r2SCAN+rVV10 predicts that Sn2GeF8 (space group C2/m) has a unit cell volume of 343.4 Å³ and a number of formula units Z of 2. MACE-MPA-0 (machine-learned potential) gives Pb2TaO4 (space group I4/mmm) a unit cell volume of 222.8 Å³ and a number of formula units Z of 2. r²SCAN predicts that Rb2KInF6 (space group Fm-3m) has a volume of the unit cell (40 atoms) of 760.1 Å³ and a volume per atom of 19.00 Å³. HSE06 gives PdCsCl3 (space group C2/m) a unit cell volume of 716.2 Å³ and a number of formula units Z of 4. r²SCAN gives TiNb3Al2C2 (space group P3m1) a conventional cell volume of 114.8 Å³ and a number of atoms in the cell of 8. r²SCAN predicts that CdCa2Te3 (space group Immm) has a unit cell volume (Z = 2) of 375.4 Å³. r²SCAN predicts that Ba3Sr3SnPb2Ge3 (space group C2) has a volume of the conventional unit cell (24 atoms) of 838.8 Å³. r²SCAN predicts that Rh2Ni2ZrHf2As4 (space group Pm) has a unit cell volume of 182.7 Å³, a number of formula units Z of 1 and a volume per atom of 16.61 Å³.